Computed values

Cs₂LiMnH₆ (No. 164) by PET-OMat-S (machine-learned potential) → unit cell volume (10 atoms) 167.0 Å³
TiWZn₄ (No. 216) by r²SCAN → unit-cell volume (24 atoms) 335.0 Å³
Sn₅Ge₄Si₃ (No. 156) by r²SCAN → unit cell volume (12 atoms) 323.2 Å³
TlZn₃Be₈Te₁₂ (No. 1) by r²SCANh → unit cell volume 605.3 Å³, number of atoms in the cell 24
alpha-MoB₂ by r²SCAN → volume of the conventional unit cell (Z = 1) 26.27 Å³, volume per atom 8.756 Å³
Ba₂PdPtH₈ (No. 12) by MS1 → unit cell volume 347.8 Å³, number of formula units Z 2, volume per atom 14.49 Å³
InAl₂Sn (No. 225) by WC → cell volume (Z = 4) 348.7 Å³
NaYSSe (No. 160) by HISS → volume of the conventional unit cell (hexagonal axes, Z = 3) 288.7 Å³, volume per atom 24.06 Å³
Pd₂Se₃S (No. 4) by rev-vdW-DF2 → cell volume V 250.3 Å³, number of formula units Z 2
BeCd2O3 (Cmc21) by r²SCAN+D3(BJ)-ATM → conventional cell volume 287.1 Å³, number of atoms in the cell 24
Al₃InP₄ (No. 215) by PET-OMAD-S (machine-learned potential) → unit cell volume 172.6 Å³, number of formula units Z 1, volume per atom 21.57 Å³
Gd₂Co₅B₄ (No. 69) by r²SCAN → volume of the unit cell 499.0 Å³, number of formula units Z 4, volume per atom 11.34 Å³
Ba₂Cd₂Sb₃ (No. 12) by HSEsol → cell volume (Z = 4) 923.7 Å³
ScGaTe₂Se (No. 62) by r²SCAN+rVV10 → volume of the unit cell (Z = 4) 596.4 Å³
PbTiO₃ (No. 91) by GGA-PBE → conventional cell volume (20 atoms) 257.4 Å³
GeSi5C6 (P-4m2) by r²SCAN → volume of the conventional unit cell (Z = 1) 127.0 Å³, volume per atom 10.59 Å³
SrCO₃ (No. 40) by r²SCAN → cell volume (20 atoms) 280.6 Å³
HfTiO4 (Pc) by DFT-LDA → cell volume (12 atoms) 125.0 Å³
Mg₆SnAl (No. 123) by SevenNet-0 (machine-learned potential) → unit-cell volume 174.9 Å³, number of formula units Z 1
Pt₂CuAgGa₄ (No. 6) by HSE → volume of the conventional unit cell 128.8 Å³, number of atoms in the cell 8, volume per atom 16.11 Å³
MgZn₅O₆ (No. 156) by r²SCAN → volume of the unit cell (Z = 1) 141.7 Å³
GaAl2N3 (P3m1) by DFT-LDA → volume of the unit cell (Z = 2) 126.5 Å³, volume per atom 10.54 Å³
Fe2Ni3 (R-3m) by MACE-MPA-0 (machine-learned potential) → unit cell volume (hexagonal axes, 15 atoms) 170.0 Å³, volume per atom 11.34 Å³
LaAg₂GeSi (No. 107) by SevenNet-l3i5 (machine-learned potential) → unit-cell volume 207.4 Å³, number of atoms in the cell 10
Ba₃MgO (No. 221) by r²SCAN → volume of the unit cell (5 atoms) 175.7 Å³, volume per atom 35.13 Å³
Rh₂IrCu (No. 123) by r²SCAN → unit-cell volume 53.40 Å³, number of formula units Z 1, volume per atom 13.35 Å³
Cs₄GaBr₅ (No. 79) by PET-OMat-S (machine-learned potential) → cell volume (20 atoms) 946.7 Å³
ω-Fe by GGA-PBEsol (remark: doubtful) → unit cell volume 30.96 Å³, number of atoms in the cell 3
ordered BaIn₀.₅Al₁.₅ (No. 8) by GGA-PBEsol → cell volume (12 atoms) 327.7 Å³
NaVO₂ (No. 12) by GGA-PBEsol → volume of the unit cell 80.04 Å³, number of formula units Z 2, volume per atom 10.00 Å³
GaAl₄BN₆ (No. 8) by r²SCAN → cell volume 234.7 Å³, number of formula units Z 2
LaScPt₂ (No. 38) by HISS → cell volume V (8 atoms) 176.2 Å³